elpasolite-type Rb2NaAlF6 was studied in r2SCAN meta-GGA, where its first moment of the normalized rubidium partial phonon density of states equals 98 cm^-1, its first moment of the normalized sodium partial phonon density of states equals 199 cm^-1, its first moment of the normalized aluminum partial phonon density of states equals 454 cm^-1 and its first moment of the normalized fluorine partial phonon density of states equals 291 cm^-1.
Within r2SCAN meta-GGA, Mn5Si2 (space group P41212, #92) is found to have a first moment of the normalized manganese partial phonon density of states of 204 cm^-1 and a first moment of the normalized silicon partial phonon density of states of 287 cm^-1.
NaBa3SbO6 (space group R-3c) was studied in r2SCAN meta-GGA, where its first moment of the normalized sodium partial phonon density of states equals 208 cm^-1, its first moment of the normalized barium partial phonon density of states equals 108 cm^-1, its first moment of the normalized antimony partial phonon density of states equals 234 cm^-1 and its first moment of the normalized oxygen partial phonon density of states equals 364 cm^-1.
KMnPO3F3 (space group P21/c, #14) was studied in r²SCAN+U, where its first moment of the normalized potassium partial phonon density of states equals 120 cm^-1, its first moment of the normalized manganese partial phonon density of states equals 290 cm^-1, its first moment of the normalized phosphorus partial phonon density of states equals 640 cm^-1, its first moment of the normalized oxygen partial phonon density of states equals 513 cm^-1 and its first moment of the normalized fluorine partial phonon density of states equals 312 cm^-1.